Simulation summary

DFT-r2SCAN gives orthorhombic As$_{2}$K$_{3}$LiMgNiS$_{2}$ (P222$_{1}$, #17) a volume of the conventional unit cell of 491.6 Å³ and a number of formula units Z of 2.